Calculated properties

Zr2Pd2Ga3 in No. 12 | r²SCAN | imaginary part of the interband dielectric function at 0.5 eV 49 | imaginary part of the interband dielectric function at 0.75 eV 34 | imaginary part of the interband dielectric function at 1 eV 38 | imaginary part of the interband dielectric function at 1.25 eV 37 | imaginary part of the interband dielectric function at 1.5 eV 26 | imaginary part of the interband dielectric function at 2 eV 19
HgTl2SnI4 in No. 12 | r²SCAN | formation enthalpy -0.68 eV atom⁻¹
Ba3Ag4In2 in No. 12 | r²SCAN | worst-axis resistivity scaling figure of merit ρ_0 × λ 43.1 ×10⁻¹⁶ Ω m²
Ag2MgSnS4 in No. 82, antisite Sn on the Mg sublattice | r²SCAN with HSE06 band edges (remark: further charges may be stable) | number of unpaired electrons in the +2 charge state 0.00 | number of unpaired electrons in the +1 charge state 1 | number of unpaired electrons in the 0 charge state 0.00
Cd2ZnS3 in No. 44, In-on-Cd substitution | HSE | (0/1+) CTL above the VBM 2.34 eV | (0/1+) CTL below the CBM 0.03 eV
FeGa2Se4 in I-4 | PBEsol+DMFT | largest lasting magnetic moment of any d shell in the paramagnetic regime 3.756 Bohr magnetons | maximum instantaneous local moment of a d shell 3.800 Bohr magnetons
CaMn2As2 in I4/mmm | r²SCAN | number of 3d electrons per manganese atom in filled states 5.6 | barycentre of the filled part of the Mn 3d band referenced to the valence band edge E_v -3.29 eV | number of 4s electrons per arsenic atom in filled states 1.8 | barycentre of the filled part of the As 4s band referenced to the valence band edge E_v -11.34 eV | number of 4p electrons per arsenic atom in filled states 4.5 | barycentre of the filled part of the As 4p band referenced to the valence band edge E_v -3.26 eV
NiAsP in No. 198 | r²SCAN | number of 3p electrons per phosphorus atom in filled states 3.5 | DOS-weighted average of E − E_F over occupied P 3p states -3.81 eV
Pd7In in No. 139 | r²SCAN (remark: without LO-TO splitting) | highest phonon wavenumber at q = 0 (without LO–TO splitting) 208 cm^-1
Ba2Ag5BiSe5S in No. 8 | r²SCAN | a 14.21 angstrom | unit-cell edge length b 4.375 angstrom | lattice parameter c 11.69 angstrom | theoretical density 6.645 g/cm3 | average nearest-neighbour interatomic distance 2.761 angstrom | interaxial angle β in the conventional cell 94.59 degrees
AsSeI in No. 14, using the r2SCAN-rVV10 relaxed structure | DD-RSH-CAM with spin-orbit coupling | calculated smallest direct gap 2.20 eV
Ni2Pt8Au in No. 12 | r²SCAN | Bader volume averaged over Ni sites 9.9 Å3 | Bader volume averaged over Pt sites 15.9 Å3 | Bader volume averaged over Au sites 15.7 Å3
Tl2SnS3 in No. 12 | r²SCAN+rVV10 | number of 6s electrons per thallium atom in filled states 1.9 | barycentre of the filled part of the Tl 6s band referenced to the valence band edge E_v -4.34 eV | number of 6p electrons per thallium atom in filled states 0.9 | number of 5s electrons per tin atom in filled states 1.2 | barycentre of the filled part of the Sn 5s band referenced to the valence band edge E_v -8.73 eV | number of 5p electrons per tin atom in filled states 2.0
ScVGe in No. 129 | r²SCAN (remark: metallic, and in good metals electrons carry most of the heat) | ratio of bulk modulus to shear modulus 2.35 | v_l 5.88 km s⁻¹ | v_t 3.06 km s⁻¹ | Debye velocity 3.42 km s⁻¹ | Θ_D 396 K | minimum lattice thermal conductivity 1.0 W/(m·K)
Cd2SnSiP4 in I-4, +1.2% biaxial strain in the (110) plane | r²SCAN | average volume per atom 23.7 Å³ per atom
Cs4TeSeO8 in No. 65 | r²SCAN | formation enthalpy -1.25 eV atom⁻¹